First-principles data

1. YScS (P3m1): r²SCAN formation energy relative to the convex hull 79 meV per atom, crystal binding energy relative to isolated atoms 5.13 eV/atom, density of states at the Fermi level 0.53 per eV per atom, γ_bare 3.72 mJ/(mol K²), crystallographic density D_x 3.92 g/cc
2. AlB2-type TiB₂: r²SCAN vibrational entropy at 50 K 0.3 J/(mol K), vibrational entropy at 100 K 2.4 J/(mol K), vibrational entropy at 200 K 13.5 J/(mol K), vibrational entropy at 298 K 27.6 J/(mol K), vibrational entropy at 600 K 65.7 J/(mol K), vibrational entropy at 1000 K 100.2 J/(mol K); vs measured: standard entropy 28.5 J/(mol K) (hexagonal, 298 K)
3. ZnC₂O₄N₄H₆ (Pc): r²SCAN+rVV10 constant-volume heat capacity at 50 K 36 J/(mol K), constant-volume heat capacity at 100 K 83 J/(mol K), constant-volume heat capacity at 200 K 141 J/(mol K), constant-volume heat capacity at 298 K 185 J/(mol K), constant-volume heat capacity at 600 K 279 J/(mol K), constant-volume heat capacity at 1000 K 338 J/(mol K)
4. Sr₂PdPt₃As₄ (P4̄m2): r²SCAN formation energy relative to the convex hull 54 meV per atom, crystal binding energy relative to isolated atoms 4.48 eV/atom, density of states at the Fermi level 0.59 per eV per atom, γ_bare 13.8 mJ/(mol K²), crystallographic density D_x 9.69 g/cc, ΔH_f (incl. SOC) -0.846 eV/atom
5. Y₂Co₃CuGe₄ (P4̄m2): r²SCAN formation energy relative to the convex hull 59 meV per atom, crystal binding energy relative to isolated atoms 4.68 eV/atom, density of states at the Fermi level 0.52 per eV per atom, γ_bare 12.3 mJ/(mol K²), crystallographic density D_x 7.38 g/cc
6. YRhC (P4₂/mmc), cell parameters taken from YCoC: PBEsol+DMFT Sommerfeld parameter γ 3.444 mJ/(mol K²)
7. Pd (R3̄m): PET-OMAD-S (machine-learned potential) lowest zone-center optical phonon frequency (negative if imaginary) 63.68 1/cm, isotropically averaged linear thermal expansion coefficient (TEC) at room temperature 11.25 10⁻⁶/K, Grüneisen parameter at room temperature 2.446, C_p(300 K) 24.47 J/(mol K), entropy at 298.15 K 36.09 J/(mol K); vs measured: Pd (Fm-3m): linear thermal expansion coefficient 11.8 10⁻⁶/K (273 to 373 K), Grüneisen parameter 2.23 (derived from expansion, compressibility and heat capacity), heat capacity 26.3 J/(mol K) (273 to 373 K, mean over range), standard entropy 37.57 J/(mol K) (298.15 K)
8. α-ThSi2-type LaSi₂: r²SCAN with the coupling to phonons r2SCAN electronic specific heat coefficient γ, including any spin-orbit correction 4.85 mJ/(mol K²); vs measured: Sommerfeld coefficient 6 mJ/(mol K²) (ThSi2 type, polycrystal)
9. Hf₂CoP (P2₁/m): r²SCAN formation energy relative to the convex hull 22 meV per atom, crystal binding energy relative to isolated atoms 6.13 eV/atom, density of states at the Fermi level 0.60 per eV per atom, γ_bare 5.64 mJ/(mol K²), crystallographic density D_x 11.57 g/cc, ΔH_f (incl. SOC) -0.928 eV/atom
10. Mn4FeGa (C2/m): r²SCAN formation energy relative to the convex hull 4 meV per atom, crystal binding energy relative to isolated atoms 3.51 eV/atom, density of states at the Fermi level 0.40 per eV per atom, γ_bare 5.70 mJ/(mol K²), crystallographic density D_x 7.17 g/cc
11. GaBNP (Pmc21): PET-OMAD-S (machine-learned potential) lowest zone-center optical phonon frequency (negative if imaginary) 123.8 1/cm, isotropically averaged linear thermal expansion coefficient (TEC) at room temperature 4.649 10⁻⁶/K, Grüneisen parameter at room temperature 0.924, C_p(300 K) 68.36 J/(mol K), entropy at 298.15 K 59.12 J/(mol K)
12. ReGa₃ (P4₂/mnm): r²SCAN formation energy relative to the convex hull 40 meV per atom, crystal binding energy relative to isolated atoms 4.11 eV/atom, density of states at the Fermi level 0.53 per eV per atom, γ_bare 4.96 mJ/(mol K²), crystallographic density D_x 8.92 g/cc, ΔH_f (incl. SOC) -0.082 eV/atom